Calculated properties

Mo3Mn2C (R3), double counting: fixed, bands: r2scan, kelvin: 600 by r²SCAN+DMFT at 600 K with a fixed double counting, paramagnetic -> charge gap of the paramagnetic DMFT solution 0.0 eV, DMFT long-time local moment along one axis in the paramagnetic state, maximum over sites 1.01 Bohr magnetons, highest DMFT-calculated instantaneous local moment along the quantization axis 2.33 Bohr magnetons
magnesium tin selenide (Mg$_{2}$SnSe$_{4}$) (Pnma, No. 62), (100) slab, terminated by Mg over 2 Se, from the bulk band edges by HSE06 -> surface electron affinity 4.7 eV
copper indium aluminum selenide (Cu$_{4}$In$_{3}$AlSe$_{8}$) (P1, No. 1), n-type conduction by r²SCAN + spin-orbit coupling (remark: The undoped crystal's own electrons and holes change the coefficient by 10 μV/K or more up to 10¹⁸ per cm³ at 600 K and up to 10¹⁹ at 900 K, and the second set's often at heavier doping and lower temperature too. Those values hang on the gap, and on giving electrons and holes the same relaxation time. r2SCAN usually makes a gap too narrow. HSE06 gives these bands a gap of 1.01 eV) -> thermoelectric power (TEP) at 600 K with doping of 1e+18 per cubic centimetre -210 μV K⁻¹, thermoelectric power (TEP) at 600 K with doping of 1e+19 per cubic centimetre -108 μV K⁻¹
Mg4IrPtSi2 (P-6m2) by PBEsol -> elastic stiffness constant C$_{33}$ 163.8 GPa, elastic stiffness constant C$_{44}$ 66.66 GPa, polycrystalline Poisson's ratio ν (Hill average) 0.236, polycrystalline longitudinal elastic wave velocity v$_{l}$ 5.568 km/s, transverse acoustic velocity v$_{T}$ in polycrystalline form 3.272 km/s, Debye temperature Θ$_{D}$ from the average sound velocity 423.2 K
Pd(111) (Fm-3m) deposited on Cu(111) (Fm-3m), coincidence cell 2 by r²SCAN+rVV10 -> work of separation 3.81 J/m2, shortest film–substrate distance 2.39 Å, work function difference (Pd minus Cu) 0.316 eV
rubidium silver molybdenum sulfide (RbAgMoS$_{4}$) (I-4, No. 82) by r²SCAN+rVV10 -> shear modulus 10.2 GPa, Young's modulus 26.4 GPa
Ti$_{6}$CSb$_{2}$ (P-62m, No. 189) by PBEsol -> mean atomic volume 16 A^3/atom
AlP(111)A (F-43m) deposited on AgScSe$_{2}$(0001) (P-3m1) by r²SCAN+rVV10 -> work of separation 1.53 J/m2, shortest film–substrate distance 2.33 Å, interface dipole (ID) 0.92 eV
W$_{4}$ON$_{5}$ (Cm, No. 8) by HSE06 -> calculated energy band gap 0.5 eV
BaPd(PO$_{4}$)$_{2}$ (C2/m, No. 12), O vacancy, site 4i at 0.32 0 0.88 by HSE06 (remark: further charges may be stable) -> trap level E$_{t}$ − E$_{v}$ (2+/+) 0.68 eV, trap depth E$_{c}$ − E$_{t}$ (2+/+) 1.93 eV
niobium tungsten boride (Nb$_{3}$W$_{2}$B$_{6}$) (Cmmm, No. 65) by r2SCAN -> 450 nm reflectance 46 %, 550 nm reflectance 52 %, 633 nm reflectance 56 %, 650 nm reflectance 58 %
Pt-Ag-Au compound PtAg$_{2}$Au$_{9}$ (P4/mmm, No. 123) by r2SCAN -> ω$_{p}$ 6.46 eV, root mean square (RMS) electron velocity on the Fermi surface 10.7 ×10⁵ m/s, bulk resistivity × electron mean free path 13.4 ×10⁻¹⁶ Ω m², ω$_{p}$,min 6.39 eV, maximum Drude plasma frequency 6.49 eV, ρ × λ (best axis) 13.3 ×10⁻¹⁶ Ω m²
tetragonal double perovskite barium yttrium tantalate, Ta vacancy by r²SCAN with HSE06 band edges (remark: further charges may be stable) -> ZPL (e⁻ capture at q = -1) 2.64 eV, structural relaxation energy after a defect of charge -1 captures an electron 2.77 eV, average phonon energy for electron capture in charge state -1 44 meV, Huang–Rhys factor (lower bound) for electron capture in the -1 charge state 63.4, classical electron capture barrier for charge state -1 0.00 eV
strontium yttrium manganese oxide (Sr$_{2}$YMnO$_{5}$) (Cmc2$_{1}$, No. 36) by r²SCAN+U -> E_above_hull 92 meV per atom, ρ 5.12 g/cm^3
La8ZnAl2 (Immm) by r2SCAN -> calculated energy band gap 0.0 eV
Ca-Y-Ir compound CaYIr (F-43m, No. 216), (110) slab, 11.9 Å film by optB86b-vdW (remark: doubtful: it includes the strain energy of another functional's geometry) -> γ$_{surf}$ 1.1 J/m2
potassium copper bromide (K$_{2}$CuBr$_{4}$) (P4/mmm, No. 123) by r²SCAN+rVV10 -> E_above_hull 20 meV per atom, cohesive energy 2.99 eV/atom, ρ 3.34 g/cm^3
C$_{16}$H$_{6}$O$_{8}$Pb$_{2}$ (C2/m, No. 12) by r²SCAN and r²SCAN+rVV10 -> highest polar LO phonon frequency 3215 cm⁻¹
Cr-Ga-Al compound Cr$_{6}$GaAl (Pm-3, No. 200) by r2SCAN -> vibrational free energy at 50 K 37 meV per atom, vibrational free energy at 100 K 35 meV per atom, vibrational free energy at 200 K 20 meV per atom, vibrational free energy at 298 K -4 meV per atom, vibrational free energy at 600 K -122 meV per atom, vibrational free energy at 1000 K -337 meV per atom
chromium iron platinum nitride (CrFe$_{2}$PtN) (P4/mmm, No. 123) by r²SCAN + spin-orbit coupling -> μ$_{orb}$ of Pt (spins ∥ a) 0.090 Bohr magnetons, μ$_{orb}$ of N (spins ∥ a) 0.001 Bohr magnetons
Rb3Tl3PuBr8 (R-3m) by HSE06 -> calculated energy band gap 1.1 eV
orthorhombic lanthanum indium oxide, substitutional Mg impurity at the La site by r²SCAN with HSE06 band edges -> emission bandwidth at 300 K for electron capture by a center of charge 0 0.66 eV
barium indium gallium oxide (Ba$_{2}$InGaO$_{5}$) (Imma, No. 74), n-type conduction by HSE06 + spin-orbit coupling -> thermoelectric power (TEP) at 900 K with doping of 1e+18 per cubic centimetre -477 μV K⁻¹, thermoelectric power (TEP) at 900 K with doping of 1e+19 per cubic centimetre -282 μV K⁻¹, thermoelectric power (TEP) at 900 K with doping of 1e+20 per cubic centimetre -113 μV K⁻¹
BaPt2Au (R-3m) by r2SCAN -> unscreened free-electron (Drude) plasma energy 6.11 eV, smallest eigenvalue of the unscreened plasma frequency tensor 2.19 eV, lowest plasmon energy ħω_pl 10.02 eV, plasmonic quality factor −ε$_{1}$/ε$_{2}$ at 633 nm 0.35, α$_{s}$ (opaque sample) 42 %
RhOF (P2$_{1}$, No. 4) by r²SCAN shifted to the HSE06 gap -> refractive index at 589 nm at 33° to the c axis 2.39, refractive index at 589 nm for light polarized at 30° to a 3.54, refractive index n$_{b}$ at 589 nm 2.83
Zr$_{3}$O$_{3}$N$_{2}$ (Cmcm, No. 63), O vacancy, site 8f at 0 0.04 0.12 by HSE06 (remark: further charges may be stable) -> trap level E$_{t}$ − E$_{v}$ (2+/+) 2.36 eV, trap depth E$_{c}$ − E$_{t}$ (2+/+) 1.72 eV, trap level E$_{t}$ − E$_{v}$ (+/0) 2.92 eV, trap depth E$_{c}$ − E$_{t}$ (+/0) 1.16 eV
rutile TiO2 (P42/mnm) by r2SCAN -> E_above_hull 14 meV per atom, cohesive energy 6.77 eV/atom, ρ 4.25 g/cm^3; vs lab value: cohesive energy = 6.63 eV per atom (rutile), density = 4.17 g/cm³ (rutile)
ZrNi$_{3}$(0001) (P6$_{3}$/mmc) deposited on ZrO$_{2}$(111) (Fm-3m) by r²SCAN+rVV10 (remark: this method failed a lab check: work of separation) -> work of separation 1.64 J/m2
TlVS2O8 (C2/m) by r2SCAN -> magnetization M 0.2 Bohr magnetons per atom
2H-MoTe2 (P63/mmc), I on Te's site by r²SCAN+rVV10 with HSE06 band edges -> trap level E$_{t}$ − E$_{v}$ (+/0) 0.95 eV, trap depth E$_{c}$ − E$_{t}$ (+/0) 0.23 eV
Sr4N2AtBr (R-3m) by r²SCAN shifted to the HSE06 gap + spin-orbit coupling -> calculated onset energy in excess of the band gap E$_{g}$ 0.52 eV, photon energy at which the direct absorption coefficient reaches 10 μm⁻¹ 3.40 eV, α at 589 nm (direct transitions only) 0.00 per μm, ideal PCE at 0.5 μm absorber thickness (direct transitions only) 9.7 %
Ta-Hg-Au compound Ta$_{6}$HgAu (P4/mmm, No. 123) by PBEsol -> density of states within about 0.4 eV of the Fermi energy 0.803 states/eV per atom